According to DD-RSH-CAM, a vacant oxygen site (Va_O) in V2Mg2O7 (P-1) (site 2i at 0.32 0.26 0.23) (remark: further charges may be stable) has a transition level above valence band (+2/+1) of 2.77 eV and a transition level below conduction band (+2/+1) of 3.78 eV.
At the DFT-r2SCAN level, a (103)-oriented ZrSc2N3 surface (Immm) (terminated by ZrSc2N3 over ZrSc2N3) shows a tensile surface stress averaged over directions of 2.9 N/m.
According to DFT-r2SCAN, IrAmBa2O6 (Fm-3m) has a states at Fermi level with spin-orbit coupling of 0.22 per eV per atom.
According to GAM, the (110) surface of CoNi3Cu2 (P4mm) (5.2 Å film) (remark: doubtful) has a density of states within about 0.2 eV of the Fermi level of 1.490 states/eV per atom and a spin polarisation near the Fermi level of -81.02 %.
At the DFT-r2SCAN level, InGaAlVAs4 (Pm) (+2.4% uniaxial strain along [100], other dimensions held) (remark: without LO-TO splitting) shows a top optical phonon of 339 cm⁻¹.
At the r2SCAN+U level, Mo2Cs3O8 (C2/c) shows a bulk modulus of 19 GPa.
At the DFT-r2SCAN level, YNiCu2 (Cmcm) shows an elastic constant (C11) of 168 GPa, an elastic constant (C12) of 78.6 GPa, an elastic constant (C13) of 112 GPa, an elastic constant (C22) of 171 GPa, an elastic constant (C23) of 64.8 GPa and an elastic constant (C33) of 140 GPa.
According to r2SCANh, Mo2O3 (Pbcn) has an energy of formation of -1.78 eV per atom.
At the r2SCAN+rVV10 level, the (100) surface of Ba2LaInTe5 (Cmc21) (ending in half a plane of Ba2LaInTe5 over Ba2LaInTe5) shows a surface energy of 0.71 J/m².
At the r2SCAN+rVV10 level, CaTiSb2 (R-3m) shows an elastic constant (C11) of 100 GPa, an elastic constant (C12) of 32.1 GPa, an elastic constant (C13) of 48.7 GPa, an elastic constant (C33) of 94.5 GPa, an elastic constant (C44) of 50.0 GPa and an elastic constant (C14) of 22.1 GPa.
At the DFT-r2SCAN level, Al3AgPt4Y2 (P-4m2) shows a width of hyperbolic range of 0.00 eV and a mean interband ε2 from 800 to 2500 nm of 44.
According to r2SCAN+D3(BJ), Zr2Hf2S5Te3 (Pm) (-2.4% uniaxial strain along [001]) has a longest distance from Hf to its first shell of neighbours of 2.877 Å and a mean transverse strain of 0.546 %.
At the DFT-r2SCAN level, an isolated Ca solute atom in RuMg7Y3 (P6_3/mmc) (remark: it replaces Mg; with a chemical potential of -0.08 eV for the replaced atom) shows a heat of solution from its element of -0.29 eV.
According to r2SCAN+U+rVV10, Mn2RbCs3Cl9 (P-3m1) has a mean Bader basin volume (Cs) of 38.2 Å³, a mean Bader basin volume (Rb) of 26.2 Å³, a mean Bader basin volume (Mn) of 10.4 Å³ and a mean Bader basin volume (Cl) of 31.4 Å³.
According to r2SCAN+rVV10, C12H6KN4O2S (P2_1/m) has a field gradient Vzz (K) of -1.95 ×10²¹ V/m², a field gradient's asymmetry (K) of 0.03, a quadrupole coupling size (K) of 2.84 MHz, a highest NQR line (K) of 1.42 MHz, a field gradient Vzz (O) of 12.2 ×10²¹ V/m² and a field gradient's asymmetry (O) of 0.07.
At the r2SCAN + spin-orbit coupling level, valence-band holes in Mo3WSe4S4 (P3m1) (remark: The undoped crystal's own electrons and holes change the coefficient by 10 μV/K or more up to 10¹⁸ per cm³ at 600 K and up to 10¹⁹ at 900 K, and the second set's often at heavier doping and lower temperature too. Those values hang on the gap, and on giving electrons and holes the same relaxation time. r2SCAN usually makes a gap too narrow. HSE06 gives these bands a gap of 0.90 eV) shows a Seebeck coefficient at 300 K (doping 1e+18 per cm³) of 462 μV/K, a Seebeck coefficient at 300 K (doping 1e+19 per cm³) of 266 μV/K, a Seebeck coefficient at 300 K (doping 1e+20 per cm³) of 111 μV/K and a Seebeck coefficient at 300 K (doping 1e+21 per cm³) of 41 μV/K.